DFT results

Within revTPSS, Tl2TeBr6 in P4/mnc is found to have a cell volume (18 atoms) of 610.0 Å³.

Within GGA-PBE, monoclinic InGaAl2N4 in No. 6 is found to have a cell volume of 97.20 Å³ and a number of atoms in the cell of 8.